First-principles data

Formula; Space group; Functional; Volume of the unit cell (Z = 4) [Å³]
Y₂CoIn; Cmcm, #63; DFT (PBEsol); 365.7